HgAg2SiTe2Se2 (space group C2, no. 5), holes
functional: r2SCAN + spin-orbit coupling
remark: The undoped crystal's own electrons and holes change the coefficient by 10 μV/K or more up to 10¹⁸ per cm³ at 600 K and up to 10¹⁹ at 900 K, and the second set's often at heavier doping and lower temperature too. Those values, of which some even have their sign reversed, hang on the gap, and on giving electrons and holes the same relaxation time. r2SCAN usually makes a gap too narrow. HSE06 gives these bands a gap of 0.88 eV
Seebeck coefficient (1e+18 cm⁻³ doping, 600 K): 499 uV/K
Seebeck coefficient (1e+19 cm⁻³ doping, 600 K): 431 uV/K
Seebeck coefficient (1e+20 cm⁻³ doping, 600 K): 257 uV/K
Seebeck coefficient (1e+21 cm⁻³ doping, 600 K): 114 uV/K

WNbLiO6 (space group P-421m, no. 113), electrons
functional: r2SCAN + spin-orbit coupling
Seebeck coefficient (1e+18 cm⁻³ doping, 600 K): -810 uV/K
Seebeck coefficient (1e+19 cm⁻³ doping, 600 K): -612 uV/K
Seebeck coefficient (1e+20 cm⁻³ doping, 600 K): -414 uV/K
Seebeck coefficient (1e+21 cm⁻³ doping, 600 K): -219 uV/K

LuSBr (space group Pmmn, no. 59), electrons
functional: HSE06 + spin-orbit coupling
Seebeck coefficient (1e+18 cm⁻³ doping, 600 K): -672 uV/K
Seebeck coefficient (1e+19 cm⁻³ doping, 600 K): -476 uV/K
Seebeck coefficient (1e+20 cm⁻³ doping, 600 K): -290 uV/K
Seebeck coefficient (1e+21 cm⁻³ doping, 600 K): -138 uV/K

BaAlGeF (space group P4/nmm), holes
functional: HSE06 + spin-orbit coupling
Seebeck coefficient (1e+18 cm⁻³ doping, 600 K): 35 uV/K
Seebeck coefficient (1e+19 cm⁻³ doping, 600 K): 35 uV/K
Seebeck coefficient (1e+20 cm⁻³ doping, 600 K): 44 uV/K
Seebeck coefficient (1e+21 cm⁻³ doping, 600 K): 31 uV/K